DFT results

Compound & Symmetry & Method & Remark & Result \\
\hline
Cd4TeSe3 & P63mc & bond-order (force field) & - & volume of the conventional unit cell 465.3 Å³; number of atoms in the cell 16 \\
triclinic Nb4AgLa11O28 & P1, No. 1 & HSE06 hybrid DFT & - & volume of the conventional unit cell (44 atoms) 653.0 Å³ \\
cubic perovskite ZrSrO3 & - & SevenNet-l3i5+D3(BJ) (machine-learned potential) & - & volume of the conventional unit cell (5 atoms) 72.76 Å³ \\
orthorhombic CaTe & Pmmn, No. 59 & DFT (PBEsol) & - & volume of the conventional unit cell 552.1 Å³; number of atoms in the cell 12 \\
monoclinic Ta2Ba3Se9 & P21/c, No. 14 & revPBE & it relaxed far from the starting structure & volume of the conventional unit cell 1820 Å³; number of formula units Z 4 \\
orthorhombic Ni4RhFe & Amm2, No. 38 & r2SCAN meta-GGA & - & volume of the conventional unit cell (12 atoms) 136.7 Å³ \\
BaAl2S4 & I422 & DFT (PBEsol) & - & volume of the conventional unit cell 345.9 Å³; number of atoms in the cell 14; volume per atom 24.71 Å³ \\
monoclinic ScTeBr & P21/m, No. 11 & r2SCAN+D4 & - & volume of the conventional unit cell (Z = 4) 373.3 Å³ \\
orthorhombic Mg2SeS & Pmmn, No. 59 & r2SCAN meta-GGA & - & volume of the conventional unit cell 152.0 Å³; number of formula units Z 2 \\
tetragonal TaVSi & I4/mmm, No. 139 & GAM & - & volume of the conventional unit cell (12 atoms) 180.2 Å³ \\
tetragonal IrLaCa2Ba & P4/mmm, No. 123 & r2SCAN meta-GGA & - & volume of the conventional unit cell (5 atoms) 202.2 Å³ \\
orthorhombic Sb2Se3 & Pnma, No. 62 & PBE+D3(BJ) & - & volume of the conventional unit cell (Z = 4) 526.9 Å³ \\
cubic GaLu3N4 & Pm-3m, No. 221 & MACE-MPA-0 (machine-learned potential) & - & volume of the conventional unit cell (Z = 1) 100.7 Å³; volume per atom 12.59 Å³ \\
monoclinic SnGe2S3 & Cm, No. 8 & PET-OMAD-S (machine-learned potential) & doubtful: it relaxed to a cell whose proportions differ from the given one's by over 8% & volume of the conventional unit cell (Z = 2) 250.3 Å³; volume per atom 20.86 Å³ \\
hexagonal CoAg & P-6m2, No. 187 & MACE-MPA-0 (machine-learned potential) & - & volume of the conventional unit cell (Z = 1) 29.46 Å³; volume per atom 14.73 Å³ \\
EuAgP4O12 & P21/c & r2SCAN meta-GGA & - & volume of the conventional unit cell (72 atoms) 940.3 Å³ \\
orthorhombic AlMo5V6 & Immm, No. 71 & r2SCAN meta-GGA & - & volume of the conventional unit cell 342.7 Å³; number of formula units Z 2; volume per atom 14.28 Å³ \\
AuCu3-type MgPd3 & - & r2SCAN meta-GGA & - & volume of the conventional unit cell 60.82 Å³; number of atoms in the cell 4; volume per atom 15.21 Å³ \\
Al2SnSe & I-42d & r2SCAN-L & - & volume of the conventional unit cell 430.6 Å³; number of formula units Z 4; volume per atom 26.92 Å³ \\
trigonal GaIn2Sc3N6 & P-3m1, No. 164 & r2SCAN+rVV10 & - & volume of the conventional unit cell (Z = 1) 136.5 Å³ \\
NaZn4As3 & R-3m & r2SCAN meta-GGA & - & volume of the conventional unit cell (hexagonal axes, 24 atoms) 484.2 Å³ \\
tetragonal MnGeTe2 & P4/mmm, No. 123 & r2SCAN+rVV10 & - & volume of the conventional unit cell (Z = 1) 100.7 Å³ \\
orthorhombic Co4NbZr2Ge4 & Imm2, No. 44 & SevenNet-0 (machine-learned potential) & - & volume of the conventional unit cell 327.9 Å³; number of formula units Z 2 \\
tetragonal Cu2PSe4F & P-42m, No. 111 & r2SCAN+rVV10 & - & volume of the conventional unit cell (48 atoms) 993.6 Å³ \\